crystal  symmetry  system  functional  average outward relaxation of the first-neighbor shell around the defect [Å]  largest host-atom relaxation distance [Å]
Ta3W2N5  P-6m2  neutral Ta vacancy (V(Ta)) (site 1 of 2), 40 atoms per supercell  DFT-r2SCAN  0.070  0.118